Simulation summary

[RPA+ on r²SCAN's orbitals] BaO, neutral O vacancy, rock-salt, charge 0 (remark: r2SCAN's gap at that k-point is only 0.17 eV in one structure, and the RPA is unsure at small gaps; r2SCAN's own value at that k-point differs by 0.39 eV from that with the cell's usual sampling, so the defect's levels disperse or its state differs; this method missed its lab check): formation energy with the chemical potential set to half the energy of a free O2 molecule = 6.46 eV
[HSE06] glassy In40O60, H replacing O, site average at E_F = E_v, μ values from the H2 and O2 molecules (remark: this method failed its lab check; a learned potential made the glass): ΔE_f (charge state +1) = 0.25 eV
[r2SCAN] glassy Ga40O60, Ga vacancy, mean over sites, Fermi level at the valence band's top, against α-Ga (remark: the same calculation in HSE06 failed its lab check; a learned potential made the glass): ΔE_f (charge state -1) = 8.25 eV, ΔE_f (charge state -2) = 9.57 eV, ΔE_f (charge state -3) = 10.76 eV
[r2SCAN] a-O-In-Ga-Zn (14.3 at.% In, 14.3 at.% Ga and 14.3 at.% Zn, balance O), B_Ga, mean over sites, Fermi level at the valence band's top, against α-rhombohedral B and α-Ga (remark: the same calculation in HSE06 failed its lab check; a learned potential made the glass): ΔE_f (charge state +1) = -0.99 eV, ΔE_f (charge state 0) = -1.06 eV
[r2SCAN] glassy Te33.33O66.67, As replacing Te, mean over sites, Fermi level at the valence band's top, against black As and trigonal Te (remark: the same calculation in HSE06 failed its lab check; a learned potential made the glass): ΔE_f (charge state +1) = -1.40 eV, ΔE_f (charge state 0) = 0.46 eV, ΔE_f (charge state -1) = 0.85 eV
[r2SCAN] glassy La20Al20O60, W replacing Al, site-averaged value, E_F = E_v, elemental references W (A2, bcc) and Al (A1, fcc) (remark: the same calculation in HSE06 failed its lab check; a learned potential made the glass): ΔE_f (charge state +3) = -1.41 eV, ΔE_f (charge state +2) = 0.46 eV, ΔE_f (charge state +1) = 2.93 eV, ΔE_f (charge state 0) = 5.69 eV, ΔE_f (charge state -1) = 9.06 eV
[HSE06] glassy Hf12.5Al25O62.5, H replacing O, site average at E_F = E_v, μ values from the H2 and O2 molecules (remark: this method failed its lab check; a learned potential made the glass): ΔE_f (charge state +1) = 1.18 eV